First-principles data

| Compound | Space group | Case | Functional | Remark | Result |
|---|---|---|---|---|---|
| Ba6MgAg2 | Immm | - | r2SCAN | - | electron count per formula unit in the interstitial region 0.25 |
| orthorhombic In$_2$CoCuSe$_5$ | Cmcm | - | r2SCAN+rVV10 | - | average volume per atom 21.6 Å³/atom |
| Ca$_4$P$_2$O(101) [I4/mmm] covered by K$_2$O(111) [Fm$\bar{3}$m] | - | - | r2SCAN+rVV10 | - | work of separation (WoS) 0.916 J m⁻²; shortest interatomic distance across the interface 2.20 angstrom; interface dipole (ID) -1.95 eV |
| monoclinic vanadium(IV) oxyfluoride | C2 | - | r2SCAN+U | - | stiffness coefficient c$_{11}$ 135 GPa; stiffness coefficient c$_{12}$ -40.4 GPa; stiffness coefficient c$_{13}$ 5.4 GPa; stiffness coefficient c$_{22}$ 77.6 GPa; stiffness coefficient c$_{23}$ 29.3 GPa; stiffness coefficient c$_{33}$ 134 GPa |
| monoclinic GaTcLi$_2$H$_6$ | Cm | - | r2SCAN | - | E$_{form}$ -0.26 eV atom⁻¹ |
| cubic RhCo$_3$ | Pm$\bar{3}$m | - | r2SCAN + SOC | - | Co orbital moment for magnetization along the a axis 0.078 μ_B; Rh orbital moment for magnetization along the a axis 0.051 μ_B |
| CaSnTe2 | P4/mmm | - | PBEsol | - | arithmetic mean of the Voigt and Reuss shear moduli 24.87 GPa; Young's modulus E in the Hill approximation 62.96 GPa; elastic constant C$_{11}$ 79.31 GPa; elastic constant C$_{12}$ 44.12 GPa; elastic constant C$_{13}$ 9.89 GPa |
| TiTaMn2 | P4/mmm | - | r2SCAN | - | Im ε$_{inter}$ at ħω = 3 eV 29; Im ε$_{inter}$ at ħω = 5 eV 19 |
| monoclinic GaAl$_2$Zr$_6$N$_3$ | C2/m | - | AM05 | - | DOS near E$_F$ (about ±0.4 eV) 0.376 states/eV per atom |
| triclinic C$_{14}$H$_{20}$CoN$_8$O$_8$ | P$\bar{1}$ | - | r2SCAN+rVV10 | - | electron band mass 21.00 m_0 |
| a-Ge$_{17}$Sb$_8$Te$_{75}$ | - | - | r2SCAN+rVV10 | a learned potential made the glass | constant-volume specific heat (harmonic approximation, 100 K) 0.175 J/(g K); constant-volume specific heat (harmonic approximation, 150 K) 0.193 J/(g K); constant-volume specific heat (harmonic approximation, 200 K) 0.200 J/(g K); constant-volume specific heat (harmonic approximation, 250 K) 0.204 J/(g K); constant-volume specific heat (harmonic approximation, 300 K) 0.207 J/(g K); constant-volume specific heat (harmonic approximation, 400 K) 0.209 J/(g K) |
| rhombohedral ScKS$_2$ | R$\bar{3}$m | at 600 K | r2SCAN | - | median free path ℓ of the phonons that carry heat 5.9 nm; median heat-carrier speed 2.9 km/s; median heat-carrier lifetime 2.1 ps |
| tetragonal tungstic oxide | P4/nmm | +2.25% shear strain between [100] and [001] | LDA | - | E(ε) − E(0) 1.361 meV/atom; shear stress 1.427 GPa |
| triclinic Mg$_3$GeSb$_4$B$_4$F$_{34}$ | P1 | - | r2SCAN+rVV10 | - | density ρ 3.72 g cm⁻³; energy relative to the most stable decomposition products 28 meV/atom; cohesive energy E$_c$ 4.64 eV atom⁻¹ |
| monoclinic Zn$_2$Cs$_2$S$_3$ | C2/m | - | r2SCAN + SOC | - | spin splitting of the valence band 0.00 meV; valence-band spin-splitting coefficient α 0.00 eV Å; energy separation of the spin-split conduction bands 0.00 meV; spin-splitting parameter α of the conduction band 0.00 eV Å |
| orthorhombic C$_4$H$_{24}$Cl$_7$LuN$_4$ | Pba2 | - | r2SCAN+rVV10 | - | Lu 4f orbital occupancy per atom 14; normalized first moment of the occupied Lu 4f projected density of states about the VBM -2.22 eV; C 2p orbital occupancy per atom 3.2; normalized first moment of the occupied C 2p projected density of states about the VBM -4.18 eV; Cl 3p orbital occupancy per atom 5.6; normalized first moment of the occupied Cl 3p projected density of states about the VBM -0.80 eV |
| orthorhombic ZnSrBaAs$_2$ | Cmc2$_1$ | - | r2SCAN+rVV10 and r2SCAN | - | position of the strongest Raman peak 92 cm^-1; percentage share of the strongest Raman line in the spectrum's area 13; Raman efficiency of the strongest peak 910 ×10⁻⁹ per cm per sr; Raman scattering efficiency integrated over the whole spectrum 7100 ×10⁻⁹ per cm per sr; average high-frequency dielectric constant ε$_∞$ 9.48 |
| hexagonal CuNb$_7$B$_{16}$ | P6/mmm | no spin | r2SCAN | - | density ρ 6.69 g cm⁻³; cohesive energy E$_c$ 6.79 eV atom⁻¹; DOS at E$_F$ 0.289 per eV per atom |
| rhombohedral cesium hexafluoroaurate(V) | R$\bar{3}$m | - | PBEsol | - | average volume per atom 18.8 Å³/atom |
| Rh(111) deposited on rhombohedral trifluoride-structured AlF$_3$(11$\bar{2}$0) | - | - | r2SCAN+rVV10 | this method failed a lab check: a work of adhesion's change between two substrates | interfacial cleavage energy 0.35 J m⁻²; W$_{ad}$ (capped at 2γ_metal) 0.35 J m⁻²; contact angle θ 150 ° |
| Pb3ZrTi2O9 | Pmm2 | Al on Ti's site | HSE06 | further charges may be stable | transition level (−/+) above E$_v$ 0.17 eV; transition level (−/+) below E$_c$ 3.22 eV |
| monoclinic RuTlH$_2$F$_8$ | C2/m | - | r2SCAN+rVV10 shifted to the HSE06 gap | - | refractive index n (λ → ∞) 1.73; ε$_{inf}$ 2.98; RI at 589 nm 1.81; Δn(λ → ∞) 0.171; refractive-index anisotropy at 589 nm 0.295; direct absorption edge (α = 1 μm⁻¹) 2.80 eV |
| tetragonal InIr$_8$ | I4/mmm | - | LDA | - | theoretical energy gap 0.00 eV |
| tetragonal GaZn$_2$CoBa | P4/mmm | - | r2SCAN | - | unsigned quadrupole coupling constant (QCC) of Co 27.9 MHz; highest zero-field quadrupole resonance frequency of the Co nuclei 5.97 MHz; principal component of the electric field gradient at the zinc site -11.9 ×10²¹ V/m²; (V$_{xx}$ − V$_{yy}$)/V$_{zz}$ at the Zn site 0.08; unsigned quadrupole coupling constant (QCC) of Zn 35.0 MHz; highest zero-field quadrupole resonance frequency of the Zn nuclei 10.5 MHz |
| Nb5Pd2 | I4/mmm | - | MACE-MPA-0 (machine-learned potential) | - | E$_{form}$ -0.21 eV atom⁻¹ |
| monoclinic VNbIn$_2$O$_8$ | P2 | on the lattice of In2TaNbO8 | LAK | - | electron band mass 2.39 m_0 |
| trigonal Ni$_3$Zr$_2$Si$_4$ | P$\bar{3}$m1 | - | RPA@r2SCAN | - | E$_{form}$ -0.33 eV atom⁻¹ |
| monoclinic Mn$_2$LiNa$_3$O$_6$ | C2/m | - | r2SCAN+U shifted to the HSE06 gap | - | refractive index n (λ → ∞) 2.13; ε$_{inf}$ 4.55; RI at 589 nm 2.24; Δn(λ → ∞) 0.185; refractive-index anisotropy at 589 nm 0.231; Abbe value 14 |
| orthorhombic potassium metaplumbate | Pnma | - | r2SCAN | - | rms atomic displacement of potassium per Cartesian direction at 0 K 0.061 angstrom; rms atomic displacement of lead per Cartesian direction at 0 K 0.033 angstrom; rms atomic displacement of oxygen per Cartesian direction at 0 K 0.067 angstrom |
| tetragonal Pd$_3$RuY$_2$Si$_4$ | P$\bar{4}$m2 | - | r2SCAN | - | mean net atomic charge of Y from Bader analysis 1.77 e; mean net atomic charge of Ru from Bader analysis -0.93 e; mean net atomic charge of Pd from Bader analysis -0.87 e; mean net atomic charge of Si from Bader analysis 0.00 e |
| triclinic Ti$_{10}$BaO$_{20}$ | P$\bar{1}$ | - | r2SCAN+U | - | average volume per atom 12.4 Å³/atom |
| monoclinic NpCs$_2$Br$_8$ | C2/m | - | r2SCAN+rVV10 | - | on-site magnetic moment m_Np 2.97 μ_B |